r²SCAN with HSE06 band edges gives Si(001) covered by BaSi, with Pd segregated at the interface (remark: this method failed its lab check) an electron barrier of 0.50 eV and a hole barrier of 0.62 eV. r²SCAN+rVV10 with HSE06 band edges predicts that a NiSi2(111) contact to 1L WS2 (remark: this method failed a lab check: a barrier's change between two contacts, against spectra) has an electron barrier of 0.773 eV and a hole barrier of 1.293 eV. r²SCAN+rVV10 with HSE06 band edges predicts that P6_3/mmc GaS(0001) contacted by Im-3m Fe(111) (remark: this method failed a lab check: a barrier's change between two metals on one substrate) has an electron barrier of 0.51 eV and a hole barrier of 1.77 eV. r²SCAN+rVV10 with HSE06 band edges predicts that Fd-3m Si(100) contacted by Fm-3m YP(100) (remark: this method failed a lab check: a barrier's change between two metals on one substrate) has an electron barrier of 0.44 eV and a hole barrier of 0.67 eV. r²SCAN+rVV10 with HSE06 band edges gives an AuIn2(111) contact to 1L SnSe (remark: this method failed a lab check: a barrier's change between two contacts, against spectra) an electron barrier of 0.656 eV and a hole barrier of 0.889 eV.